Simulation summary

At the AM05 level, tetragonal La2MnZnAs2S2 in P-4m2, tetragonal shows a total magnetic moment per formula unit of 0.00 μB. At the LDA level, hexagonal FeSe in P63/mmc shows a total magnetic moment per formula unit of 0.00 μB. According to r2SCAN+U, tetragonal Mn2Si3O8 in P-4, tetragonal has a total magnetic moment per formula unit of 0.00 μB. At the r²SCAN level, rhombohedral Lu2CTe in R-3m, rhombohedral shows a total magnetic moment per formula unit of 0.00 μB.